Calculated properties

CsSr2Cr2F11 (I4/mmm)
functional: HSE06
theoretical minimum direct band gap: 5.98 eV

C6H12ClNO2 (P2_1)
functional: HSE06
theoretical minimum direct band gap: 6.69 eV
theoretical energy gap including spin-orbit interaction: 6.59 eV

Ag10 O13 Si4 (P-1)
functional: r²SCAN
theoretical minimum direct band gap: 0.74 eV

ordered Hg0.25Cd0.5Zn0.25Sb (P2_1)
functional: r2SCANh
theoretical minimum direct band gap: 0.74 eV
ρ: 7.22 g/cm³
E_compound − E_competing phases: 37 meV atom⁻¹